First-principles data

According to r²SCAN, CuMg<sub>3</sub>O<sub>4</sub> (Cmmm, No. 65) has a unit cell volume of 149.8 Å³ and a number of atoms in the cell of 16.